We ran DFT-r2SCAN on BaSc2Te4 in Pnma and found that its work of adhesion to Ag(001) by r2SCAN is 0.36 J/m², its energy of the interface with Ag(001) by r2SCAN is 1.06 J/m² and its wetting ratio with Ag(001) by r2SCAN is 0.18.